Calculated properties

According to r2SCAN meta-GGA, CaAu5Al (I-4m2) has an interband ε2 (0.5 eV) of 42, an interband ε2 (0.75 eV) of 48, an interband ε2 (1 eV) of 48, an interband ε2 (1.25 eV) of 30, an interband ε2 (1.5 eV) of 26 and an interband ε2 (2 eV) of 17.
According to r2SCAN meta-GGA, Ge2 Pd1 Sn3 Y3 (P-62m, #189) has an interband ε2 (3 eV) of 15 and an interband ε2 (5 eV) of 8.4.
At the r2SCAN+rVV10 level, As8 La5 Y3 (R-3m, #166) shows an interband ε2 (3 eV) of 9.2 and an interband ε2 (5 eV) of 8.6.
At the r2SCAN meta-GGA level, Cu1 Rh1 Zn4 (Cmcm, #63) shows an interband ε2 (0.5 eV) of 74, an interband ε2 (0.75 eV) of 55, an interband ε2 (1 eV) of 36, an interband ε2 (1.25 eV) of 29, an interband ε2 (1.5 eV) of 18 and an interband ε2 (2 eV) of 13.
At the r2SCAN+rVV10 level, CaCoSi (P4/nmm) shows an interband ε2 (0.5 eV) of 24, an interband ε2 (0.75 eV) of 22, an interband ε2 (1 eV) of 18, an interband ε2 (1.25 eV) of 18, an interband ε2 (1.5 eV) of 15 and an interband ε2 (2 eV) of 11.
According to r2SCAN meta-GGA, Ag6 Ga1 Mg5 (Immm, #71) has an interband ε2 (0.5 eV) of 78, an interband ε2 (0.75 eV) of 31, an interband ε2 (1 eV) of 14, an interband ε2 (1.25 eV) of 12, an interband ε2 (1.5 eV) of 13 and an interband ε2 (2 eV) of 21.
According to r2SCAN meta-GGA, Ca6 Ni1 Sr2 (Fm-3m, #225) has an interband ε2 (0.5 eV) of 65, an interband ε2 (0.75 eV) of 34, an interband ε2 (1 eV) of 23, an interband ε2 (1.25 eV) of 15, an interband ε2 (1.5 eV) of 12 and an interband ε2 (2 eV) of 6.9.
At the r2SCAN+rVV10 level, Ba1 Ca1 Ge2 Rh2 (P4mm, #99) shows an interband ε2 (0.5 eV) of 34, an interband ε2 (0.75 eV) of 30, an interband ε2 (1 eV) of 20, an interband ε2 (1.25 eV) of 15, an interband ε2 (1.5 eV) of 13 and an interband ε2 (2 eV) of 16.
According to r2SCAN meta-GGA, Ga3 Hf2 (Fdd2, #43) has an interband ε2 (0.5 eV) of 52, an interband ε2 (0.75 eV) of 35, an interband ε2 (1 eV) of 25, an interband ε2 (1.25 eV) of 24, an interband ε2 (1.5 eV) of 25 and an interband ε2 (2 eV) of 23.
At the r2SCAN meta-GGA level, Ag1 Rh2 Sc3 (P4/mmm, #123) shows an interband ε2 (3 eV) of 7.4 and an interband ε2 (5 eV) of 9.9.
At the r2SCAN meta-GGA level, Hf3 Nb1 Ru2 (P4/mmm, #123) shows an interband ε2 (0.5 eV) of 44, an interband ε2 (0.75 eV) of 37, an interband ε2 (1 eV) of 34, an interband ε2 (1.25 eV) of 33, an interband ε2 (1.5 eV) of 27 and an interband ε2 (2 eV) of 24.
According to r2SCAN meta-GGA, Ag12 Ba1 (I4/mmm, #139) has an interband ε2 (3 eV) of 2.2 and an interband ε2 (5 eV) of 5.0.
According to r2SCAN meta-GGA, Cu2 Lu1 (Imma, #74) has an interband ε2 (0.5 eV) of 88, an interband ε2 (0.75 eV) of 60, an interband ε2 (1 eV) of 47, an interband ε2 (1.25 eV) of 32, an interband ε2 (1.5 eV) of 24 and an interband ε2 (2 eV) of 13.
According to r2SCAN meta-GGA, Ta5Nb4In2 (C2/m) has an interband ε2 (3 eV) of 16 and an interband ε2 (5 eV) of 14.
At the r2SCAN meta-GGA level, Cu5 Pt1 (Cm, #8) shows an interband ε2 (3 eV) of 9.5 and an interband ε2 (5 eV) of 4.9.
According to r2SCAN meta-GGA, Sr2AgAu3Al4 (P-4m2) has an interband ε2 (3 eV) of 6.3 and an interband ε2 (5 eV) of 5.7.
According to r2SCAN meta-GGA, Al1 Cr1 O8 Pt2 (Immm, #71) has an interband ε2 (0.5 eV) of 17, an interband ε2 (0.75 eV) of 9.6, an interband ε2 (1 eV) of 5.7, an interband ε2 (1.25 eV) of 2.4, an interband ε2 (1.5 eV) of 2.4 and an interband ε2 (2 eV) of 2.7.
At the r2SCAN meta-GGA level, In1 La3 Ru1 (P6₃/mmc, #194) shows an interband ε2 (3 eV) of 15 and an interband ε2 (5 eV) of 7.6.
At the r2SCAN meta-GGA level, Au5 Mg1 Pd6 (Immm, #71) shows an interband ε2 (0.5 eV) of 62, an interband ε2 (0.75 eV) of 37, an interband ε2 (1 eV) of 28, an interband ε2 (1.25 eV) of 23, an interband ε2 (1.5 eV) of 20 and an interband ε2 (2 eV) of 16.
At the r2SCAN meta-GGA level, Ir1 Mg5 Pd4 (P4/mmm, #123) shows an interband ε2 (3 eV) of 7.8 and an interband ε2 (5 eV) of 4.6.
According to r2SCAN meta-GGA, Ca2Ag4Ga5 (Immm) has an interband ε2 (0.5 eV) of 72, an interband ε2 (0.75 eV) of 64, an interband ε2 (1 eV) of 44, an interband ε2 (1.25 eV) of 36, an interband ε2 (1.5 eV) of 27 and an interband ε2 (2 eV) of 18.
According to r2SCAN meta-GGA, ScMgAg4 (C2/m) has an interband ε2 (3 eV) of 13 and an interband ε2 (5 eV) of 5.1.
According to r2SCAN meta-GGA, Hf5 Nb1 Ru4 (P4/mmm, #123) has an interband ε2 (0.5 eV) of 52, an interband ε2 (0.75 eV) of 40, an interband ε2 (1 eV) of 32, an interband ε2 (1.25 eV) of 28, an interband ε2 (1.5 eV) of 25 and an interband ε2 (2 eV) of 24.
According to r2SCAN meta-GGA, Fe1 Ru2 Ta1 (Fm-3m, #225) has an interband ε2 (0.5 eV) of 30, an interband ε2 (0.75 eV) of 34, an interband ε2 (1 eV) of 28, an interband ε2 (1.25 eV) of 28, an interband ε2 (1.5 eV) of 42 and an interband ε2 (2 eV) of 25.